P63/mmc Nb2GaC(0001) on P63/mmc Pm(0001); r2SCAN+rVV10; work of separation: 3.19 J m-2; shortest nearest-neighbor distance across the interface: 2.96 Å; CPD: 0.95 eV
ZnSnF$_6$(01$\bar{1}$2) (R$\bar{3}$) covered by TaO$_2$(101) (P4$_2$/mnm), coincidence cell 2; r2SCAN+rVV10 (remark: this method failed a lab check: work of separation); work of separation: 2.89 J m-2
Ag(111)/TiSi$_2$(111) (C54 structure); r2SCAN+rVV10; work of separation: 1.71 J m-2; W$_{adh}$ (upper limit 2 × metal surface energy): 1.71 J m-2; wetting angle: 68 °; interface spacing: 1.89 Å
P213 CoSi(110) on I-42d CuGaS2(110); r2SCAN+rVV10 (remark: this method failed a lab check: work of separation); work of separation: 1.10 J m-2
La(111)/B-terminated Ta$_2$B(001) (CuAl2 structure); r2SCAN+rVV10; work of separation: 3.08 J m-2; W$_{adh}$ (upper limit 2 × metal surface energy): 1.70 J m-2; wetting angle: 0 °; interface spacing: 2.06 Å
Mg(0001) (P6$_3$/mmc) covered by Ti$_2$AlN(0001) (P6$_3$/mmc); r2SCAN+rVV10; work of separation: 2.65 J m-2; shortest nearest-neighbor distance across the interface: 2.78 Å; CPD: 1.03 eV
Sr(111)/LaScO$_3$(100) (orthorhombic perovskite structure); r2SCAN+rVV10 (remark: this method failed a lab check: a work of adhesion's change between two substrates); work of separation: 0.92 J m-2; W$_{adh}$ (upper limit 2 × metal surface energy): 0.86 J m-2; wetting angle: 0 °
AgTaF$_6$(110) (P4$_2$/mcm) covered by NiS(02$\bar{2}$1) (R3m); r2SCAN+rVV10 (remark: this method failed a lab check: work of separation); work of separation: 0.50 J m-2
HoN(100) (Fm$\bar{3}$m) covered by RbBr(100) (Fm$\bar{3}$m); r2SCAN+rVV10; work of separation: 0.340 J m-2; shortest nearest-neighbor distance across the interface: 3.27 Å; interfacial dipole: -1.09 eV
Pd(001)/La$_2$SiO$_5$(100) (X1 oxyorthosilicate structure); r2SCAN+rVV10 (remark: this method failed a lab check: a work of adhesion's change between two substrates); work of separation: 1.20 J m-2; W$_{adh}$ (upper limit 2 × metal surface energy): 1.20 J m-2; wetting angle: 115 °
Fdd2 Ba3P4(010) on Fd-3m Ge(110); r2SCAN+rVV10; work of separation: 1.12 J m-2; shortest nearest-neighbor distance across the interface: 2.39 Å; interfacial dipole: -1.79 eV
PbSe(110) (Fm$\bar{3}$m) covered by InP(110) (F$\bar{4}$3m); r2SCAN+rVV10; work of separation: 0.97 J m-2; shortest nearest-neighbor distance across the interface: 2.68 Å; interfacial dipole: 0.64 eV
BaNb$_7$O$_9$(001) (P4/mmm) covered by Sn(110) (I4$_1$/amd), coincidence cell 2; r2SCAN+rVV10; work of separation: 0.967 J m-2; shortest nearest-neighbor distance across the interface: 2.80 Å; CPD: 1.46 eV
R-3m Bi2Se3(0001) on P-31m BaSb2O6(11-20); r2SCAN+rVV10; work of separation: 0.29 J m-2; shortest nearest-neighbor distance across the interface: 2.80 Å; interfacial dipole: -0.13 eV
Co$_2$Si(001) (Pnma) covered by ScSb(100) (Fm$\bar{3}$m); r2SCAN+rVV10; work of separation: 2.15 J m-2; shortest nearest-neighbor distance across the interface: 2.46 Å; CPD: -0.510 eV
Ni(111)/Li$_2$CO$_3$(001) (zabuyelite structure); r2SCAN+rVV10 (remark: this method failed a lab check: a work of adhesion's change between two substrates); work of separation: 0.46 J m-2; W$_{adh}$ (upper limit 2 × metal surface energy): 0.46 J m-2; wetting angle: 145 °
Si$_3$N$_4$(10$\bar{1}$0) (P31c) covered by GaP(110) (F$\bar{4}$3m); r2SCAN+rVV10; work of separation: 1.47 J m-2; shortest nearest-neighbor distance across the interface: 2.00 Å; interfacial dipole: 1.07 eV
BaF$_2$(110) (Fm$\bar{3}$m) covered by CdCN$_2$(01$\bar{1}$2) (R$\bar{3}$m); r2SCAN+rVV10; work of separation: 0.42 J m-2; shortest nearest-neighbor distance across the interface: 2.25 Å; interfacial dipole: 1.06 eV
Al(111) on B-ended ZrB2(0001) (aluminium diboride structure); r2SCAN+rVV10; work of separation: 3.58 J m-2; W$_{adh}$ (upper limit 2 × metal surface energy): 2.06 J m-2; wetting angle: 0 °; interface spacing: 1.99 Å
In(101)/TiSi-terminated Ti$_5$Si$_3$(0001) (Mn5Si3 structure); r2SCAN+rVV10; work of separation: 1.73 J m-2; W$_{adh}$ (upper limit 2 × metal surface energy): 1.03 J m-2; wetting angle: 0 °; interface spacing: 2.31 Å
Im-3m Li(111) on Pbcn FeAl3Si2(001), fit 4; r2SCAN+rVV10; work of separation: 2.23 J m-2; shortest nearest-neighbor distance across the interface: 2.50 Å; CPD: -1.83 eV
TaN(100) (Fm$\bar{3}$m) covered by WC(10$\bar{1}$0) (P$\bar{6}$m2); r2SCAN+rVV10; work of separation: 4.44 J m-2; shortest nearest-neighbor distance across the interface: 2.00 Å; CPD: 2.57 eV
TiS$_2$(0001) (P$\bar{3}$m1) covered by SnO$_2$(101) (P4$_2$/mnm); r2SCAN+rVV10; work of separation: 0.40 J m-2; shortest nearest-neighbor distance across the interface: 2.92 Å; interfacial dipole: 0.55 eV
HfS$_3$(001) (P2$_1$/m) covered by TaP(103) (I4$_1$md); r2SCAN+rVV10 (remark: this method failed a lab check: work of separation); work of separation: 0.44 J m-2